DFT results

SmNbO4 [C2/c] by r²SCANh -> unit cell volume 308.6 Å³, number of formula units Z 4, volume per atom 12.86 Å³
rhombohedral Zr5C4O [#166] by DFT-HSE06 -> cell volume V (hexagonal axes) 383.0 Å³, number of formula units Z 3
murdochite-type MnMg6O8 by DFT-r2SCAN -> unit cell volume (Z = 4) 585.0 Å³
triclinic barium vanadium oxide BaV6O16 [#2] by r²SCAN+U -> unit cell volume 712.1 Å³, number of formula units Z 2
19H-SiC [#156] by PET-OMAD-S+D3(BJ) (machine-learned potential) -> unit cell volume 386.4 Å³, number of atoms in the cell 38
NiAgBi4 [P4/mmm] by OFR2 -> volume of the conventional unit cell (6 atoms) 155.6 Å³
CsLiTlVO4 [Cmc21] by r²SCAN+rVV10 -> unit-cell volume 563.5 Å³, number of atoms in the cell 32, volume per atom 17.61 Å³
Cs4Br3Cl [Im-3m] by DFT-PBEsol -> unit cell volume 595.9 Å³, number of formula units Z 2
orthorhombic BiSc2SbO8 [#65] by DFT-PBEsol -> volume of the conventional unit cell (Z = 2) 296.3 Å³, volume per atom 12.34 Å³
rhombohedral lanthanum bismuth antimonide La2BiSb [#166] by r²SCAN+rVV10 -> unit cell volume (hexagonal axes, 12 atoms) 427.0 Å³, volume per atom 35.58 Å³
Na2MgZrSeS3 [P1] by PET-OMAD-S (machine-learned potential) -> unit-cell volume (Z = 2) 327.9 Å³
beta-ZnP2 [P21/c] by r²SCAN+rVV10 -> volume of the conventional unit cell 466.1 Å³, number of formula units Z 8
K3Nb2BiO9 [P-3m1] by DFT-PBEsol -> cell volume V 198.3 Å³, number of atoms in the cell 15
monoclinic MgGeO3 [#12] by DFT-r2SCAN -> cell volume (Z = 4) 216.7 Å³
trigonal Si3P4 [#159] by PET-OMat-S (machine-learned potential) -> cell volume V (Z = 4) 577.4 Å³
orthorhombic zirconium titanium silicide Zr3Ti2Si3 [#63] by PET-OMat-S (machine-learned potential) -> unit-cell volume (Z = 4) 575.3 Å³, volume per atom 17.98 Å³
orthorhombic Co-Al compound CoAl2 [#63] by DFT-PBEsol -> volume of the unit cell 151.6 Å³, number of atoms in the cell 12
cubic Mn-Au-Ga compound MnAu2Ga [#225] by DFT-PBEsol -> volume of the unit cell (16 atoms) 252.6 Å³
orthorhombic Hf-In compound HfIn [#62] by DFT-PBEsol -> unit cell volume 175.1 Å³, number of formula units Z 4, volume per atom 21.89 Å³
orthorhombic La-Rh-Ag compound La5RhAg2 [#62] by DFT-r2SCAN -> cell volume (32 atoms) 955.2 Å³
YAG (Al5Y3O12) by BEEF-vdW -> unit cell volume 1787 Å³, number of atoms in the cell 160, volume per atom 11.17 Å³
rhombohedral lanthanum scandium aluminum oxide La2ScAlO6 [#148] by DFT-PBE -> conventional cell volume (hexagonal axes) 369.6 Å³, number of atoms in the cell 30
tetragonal Cr-Rh-Al compound CrRhAl5 [#123] by DFT-r2SCAN -> conventional cell volume 110.0 Å³, number of atoms in the cell 7
layered perovskite MnK2F4 by DFT-PBEsol -> unit cell volume 226.7 Å³, number of formula units Z 2, volume per atom 16.19 Å³